First-principles data

When monoclinic Ge₂Ni₃PdSi₂ [Pm, no. 6] is calculated with DFT-PBEsol, the unit cell volume (Z = 1) is 105.6 Å³. When orthorhombic Ga₃O₆Zr [Pnnm, no. 58] is calculated with DFT-r2SCAN, the unit cell volume (80 atoms) is 967.2 Å³ and the volume per atom is 12.09 Å³. We ran r2SCAN+U on tetragonal CaFeO₁₀Si₄ [P4/ncc, no. 130] and found that its unit cell volume is 828.8 Å³ and its number of atoms in the cell is 64. When monoclinic CdHgSSe₃Zn₂ [Cm, no. 8] is calculated with AM05, the unit cell volume is 394.8 Å³ and the number of formula units Z is 2. We ran BEEF-vdW on hexagonal Pb₃Zr₅ [P6₃/mcm, no. 193] and found that its unit cell volume (Z = 2) is 384.6 Å³. We ran PET-OMat-S (machine-learned potential) on Sb4Ga3AlN8 [P3m1] and found that its unit cell volume is 258.8 Å³ and its number of atoms in the cell is 16. We ran DFT-r2SCAN on dhcp Co [P6₃/mmc, no. 194] and found that its unit cell volume (4 atoms) is 42.70 Å³. We ran DFT-r2SCAN on Sc5Rh6Al [Immm] and found that its unit cell volume is 382.6 Å³, its number of atoms in the cell is 24 and its volume per atom is 15.94 Å³.